DFT results

| Formula | Symmetry | Theory | Crystal density [g/cc] | Energy above the convex hull of competing phases [meV per atom] | Cohesive energy (E_coh) [eV per atom] | Density of states at the Fermi energy [per eV per atom] |
|---|---|---|---|---|---|---|
| orthorhombic Al1 Sc2 Si2 | Immm | DFT (r2SCAN) | 3.29 | 11 | 4.92 | 0.47 |